Computed values

Q: What does ensemble Monte Carlo (on r²SCAN's valleys corrected by HSE06, with an input set by hand) give for GaSr3N3 in No. 176 (bands: hse06, direction: fastest, kelvin: 300, field: 300, length: 50, alpha: 2.28) (remark: with an input chosen by hand)?
A: The electron peak velocity v_peak is 1.89 10⁷ cm/s, the E-field to attain 90% of max. electron velocity is 120 kV/cm, the threshold field Eth for peak electron velocity is 190 kV/cm, the electron drift velocity reduction from E_peak to 2E_peak is 23 %, the v_drift (electrons, F = 300 kV/cm) is 1.70 10⁷ cm/s and the electron ⟨E⟩ at 300 kV/cm is 0.490 eV.

Task: estimate the ensemble Monte Carlo (on r²SCAN's valleys corrected by HSE06) result for ZnMgO2 in No. 33 (bands: hse06, direction: fastest, kelvin: 300, field: 300, length: 50) (remark: still rising where the simulation ends).
Answer: electron peak velocity v_peak 2.55 10⁷ cm/s

Task: estimate the ensemble Monte Carlo (on r²SCAN's valleys corrected by HSE06) result for ZrPbO4 in No. 13 (bands: hse06, direction: fastest, kelvin: 300, field: 100, length: 50).
Answer: electron peak velocity v_peak 1.333 10⁷ cm/s, E-field to attain 90% of max. electron velocity 400 kV/cm, electron drift velocity reduction from E_peak to 2E_peak 8 %, v_drift (electrons, F = 100 kV/cm) 0.67 10⁷ cm/s, electron ⟨E⟩ at 100 kV/cm 0.053 eV and average electron velocity over the first 50 nm at 100 kV/cm 0.64 10⁷ cm/s

Q: What does ensemble Monte Carlo (on r²SCAN's valleys corrected by HSE06, with an input set by hand) give for GaZnAgSe3 in No. 8 (bands: hse06, direction: fastest, kelvin: 300, field: 100, length: 50, height: 0.56) (remark: with an input chosen by hand)?
A: The electron peak velocity v_peak is 1.79 10⁷ cm/s, the E-field to attain 90% of max. electron velocity is 13 kV/cm, the threshold field Eth for peak electron velocity is 18 kV/cm, the electron drift velocity reduction from E_peak to 2E_peak is 27 %, the v_drift (electrons, F = 100 kV/cm) is 0.97 10⁷ cm/s and the electron ⟨E⟩ at 100 kV/cm is 0.844 eV.

Task: estimate the ensemble Monte Carlo (on r²SCAN's valleys corrected by HSE06) result for tetragonal InAgS2.
Answer: electron peak velocity v_peak 2.04 10⁷ cm/s, E-field to attain 90% of max. electron velocity 30 kV/cm, μe along the field (Monte Carlo) 860 cm2/V·s and average electron velocity over the first 50 nm at 100 kV/cm 3.04 10⁷ cm/s

Task: estimate the ensemble Monte Carlo (on r²SCAN's valleys corrected by HSE06) result for BeZn3S4 in No. 121 (bands: hse06, direction: fastest, kelvin: 300, field: 100, length: 50).
Answer: electron peak velocity v_peak 1.61 10⁷ cm/s, E-field to attain 90% of max. electron velocity 66 kV/cm, electron drift velocity reduction from E_peak to 2E_peak 18 %, v_drift (electrons, F = 100 kV/cm) 1.61 10⁷ cm/s, electron ⟨E⟩ at 100 kV/cm 0.250 eV and average electron velocity over the first 50 nm at 100 kV/cm 1.71 10⁷ cm/s